Calculated properties

Compound  Symmetry  Method  Result
La2Ga3Ge  Pmm2  DFT (r2SCAN)  elastic stiffness constant C11 158 GPa; elastic stiffness constant C12 40.3 GPa; elastic stiffness constant C13 42.7 GPa; elastic stiffness constant C22 114 GPa; elastic stiffness constant C23 40.5 GPa; elastic stiffness constant C33 170 GPa
cubanite (CuFe2S3)  -  DFT (r2SCAN)  elastic stiffness constant C44 25.9 GPa; elastic stiffness constant C55 23.6 GPa; elastic stiffness constant C66 19.1 GPa
SnTaS4  C2/m  r2SCAN+rVV10  elastic stiffness constant C44 45.9 GPa; elastic stiffness constant C55 30.7 GPa; elastic stiffness constant C66 18.3 GPa; elastic stiffness constant C15 -13.4 GPa; elastic stiffness constant C25 -2.6 GPa; elastic stiffness constant C35 -34.2 GPa
Ti4ZnSnC2  P-6m2  DFT (r2SCAN)  elastic stiffness constant C11 299 GPa; elastic stiffness constant C12 79.5 GPa; elastic stiffness constant C13 61.7 GPa; elastic stiffness constant C33 258 GPa; elastic stiffness constant C44 77.5 GPa
OsC3O3I2  C2/m  r2SCAN+rVV10  elastic stiffness constant C11 17.6 GPa; elastic stiffness constant C12 5.9 GPa; elastic stiffness constant C13 8.0 GPa; elastic stiffness constant C22 21.1 GPa; elastic stiffness constant C23 4.6 GPa; elastic stiffness constant C33 19.6 GPa
C16H6CuN8  P-1  r2SCAN+rVV10  elastic stiffness constant C24 4.1 GPa; elastic stiffness constant C25 1.2 GPa; elastic stiffness constant C26 -3.0 GPa; elastic stiffness constant C34 -0.4 GPa; elastic stiffness constant C35 0.8 GPa; elastic stiffness constant C36 1.0 GPa
SrAg3Ge  P4/nmm  DFT (r2SCAN)  elastic stiffness constant C11 83.7 GPa; elastic stiffness constant C12 39.3 GPa; elastic stiffness constant C13 59.1 GPa; elastic stiffness constant C33 96.5 GPa; elastic stiffness constant C44 27.3 GPa; elastic stiffness constant C66 26.4 GPa
BaSr2Si3O9  P-1  DFT (r2SCAN)  elastic stiffness constant C11 138 GPa; elastic stiffness constant C12 46.2 GPa; elastic stiffness constant C13 37.0 GPa; elastic stiffness constant C22 140 GPa; elastic stiffness constant C23 39.8 GPa; elastic stiffness constant C33 158 GPa
Y2MgIr3Si4  P-4m2  DFT (r2SCAN)  elastic stiffness constant C11 217 GPa; elastic stiffness constant C12 104 GPa; elastic stiffness constant C13 129 GPa; elastic stiffness constant C33 240 GPa; elastic stiffness constant C44 68.4 GPa; elastic stiffness constant C66 38.8 GPa
Y5GaS4  I4/m  DFT (r2SCAN)  elastic stiffness constant C11 186 GPa; elastic stiffness constant C12 41.8 GPa; elastic stiffness constant C13 25.4 GPa; elastic stiffness constant C33 212 GPa; elastic stiffness constant C44 40.3 GPa; elastic stiffness constant C66 56.3 GPa
La2NiGaO6  C2/m  r2SCAN+U  elastic stiffness constant C46 -19.5 GPa
Ti5NbC6  C2/m  DFT (r2SCAN)  elastic stiffness constant C11 543 GPa; elastic stiffness constant C12 136 GPa; elastic stiffness constant C13 138 GPa; elastic stiffness constant C22 543 GPa; elastic stiffness constant C23 139 GPa; elastic stiffness constant C33 540 GPa